| formula | symmetry | case | method | result |
|---|---|---|---|---|
| Co1 Na5 O2 S1 | P4/mmm | - | r2SCAN shifted to the HSE06 gap | RI (long-wavelength limit) 1.81; high-frequency dielectric constant 3.28; optical constant n at 589 nm 1.90; Δn (long-wavelength limit) 0.093; birefringence at a wavelength of 589 nm 0.164; Abbe's number 8.4 |
| AgCuGa2Se4 | I-4 | Ni on Cu's site | r2SCAN with HSE06 band edges | number of unpaired spins in charge state +1 2; number of unpaired spins in charge state 0 1 |
| thorium tetraboride | P4/mbm | element: Th | r2SCAN, harmonic | one-dimensional root-mean-square displacement of thorium at 298 K from r2SCAN 0.052 Å |
| titanium orthosilicate | F-43m | H_i center, optimal growth conditions for forming the defect | r2SCAN with HSE06 band edges | energy of formation for net charge +1 with the electron chemical potential at the VBM -1.75 eV; energy of formation for net charge 0 with the electron chemical potential at the VBM 2.40 eV; energy of formation for net charge -1 with the electron chemical potential at the VBM 7.10 eV |
| Fr5Br4Cl | Immm | - | r2SCAN+rVV10 | Vzz(Cl) 0.49 ×10²¹ V/m²; ηQ(Cl) 0.67; Cl quadrupolar coupling magnitude 0.976 MHz; position of the highest-frequency peak in the chlorine NQR spectrum 0.523 MHz |
| Bi2 Sc1 Sr1 | R-3m | - | r2SCAN+rVV10 | product of resistivity and electron mean free path along the least favourable axis 37.5 ×10⁻¹⁶ Ω m² |
| C12H10MnN4O10 | C2/c | - | r2SCAN+rVV10 | energy above the convex hull 192 meV/atom; cohesion energy 5.15 eV atom⁻¹; mass per unit volume 2.05 g/cm3 |
| Mg1 Mn6 O20 Sr8 | P1 | - | r2SCAN+U | heat of formation -2.59 eV atom⁻¹ |